Simulation summary

* hexagonal CaRu<sub>3</sub>SnGe [P-6m2, no. 187]: PBEsol+DMFT Sommerfeld parameter γ 33.078 mJ/(mol K²)
* Ta<sub>0.5</sub>Al<sub>0.5</sub> glass: r2SCAN (remark: a learned potential made the glass; some cells are partly ordered) vibrational entropy at room temperature 3.73 k_B per atom, zero-point energy 38.4 meV atom⁻¹